r2SCAN+rVV10 predicts that the sodium thallium bismuth selenide Na3TlBi2Se6 [C2/m] has a unit cell volume of 621.8 Å³ and a number of formula units Z of 2.

DFT (PBEsol) gives TaWNb2C4 [P3m1] a cell volume V (8 atoms) of 88.33 Å³.

DFT (PBEsol) predicts that Nb5Mo4 intermetallic [I4/mmm] has a volume of the unit cell (Z = 2) of 295.8 Å³.

r2SCAN meta-GGA predicts that LiRh intermetallic [Pm-3m] has a conventional cell volume (2 atoms) of 24.08 Å³ and a volume per atom of 12.04 Å³.

HSE06+D3 gives LiCd2BrCl4 [R3m] a volume of the unit cell (hexagonal axes) of 577.0 Å³ and a number of atoms in the cell of 24.

HSE06 hybrid DFT predicts that NaBaP3O9 [P212121] has a conventional cell volume of 808.1 Å³, a number of atoms in the cell of 56 and a volume per atom of 14.43 Å³.

DFT (PBE) predicts that antifluorite Rh2P has a cell volume of 170.5 Å³, a number of formula units Z of 4 and a volume per atom of 14.20 Å³.

DFT (PBEsol) gives the niobium indium sulfide NbInS2 [P-6m2] a unit cell volume (Z = 1) of 80.47 Å³.

DFT (PBEsol) gives AgInSn intermetallic [Ima2] a unit cell volume (12 atoms) of 267.6 Å³.

r2SCAN+rVV10 predicts that C7H8S [P21] has a unit cell volume (Z = 2) of 325.6 Å³.

r2SCAN+D3(BJ) gives MoPd2 [Immm] a conventional cell volume of 87.51 Å³ and a number of atoms in the cell of 6.

r2SCAN+rVV10 gives the yttrium ruthenium antimonide Y3RuSb6 [Pbcm] a unit-cell volume (Z = 4) of 1031 Å³.

revPBE gives Gd4GaSbS9 [Aea2] a volume of the conventional unit cell (120 atoms) of 2816 Å³.

r2SCAN+U predicts that the iron titanium oxide Fe8Ti3O16 [Cmc21] has a unit-cell volume (108 atoms) of 1193 Å³.

DFT (PBEsol) predicts that NaCd2InSe2S2 [Fmm2] has a conventional cell volume (Z = 4) of 869.4 Å³.

SOGGA predicts that Cd2SnSiAs4 [I-4] has a cell volume V of 408.4 Å³, a number of formula units Z of 2 and a volume per atom of 25.52 Å³.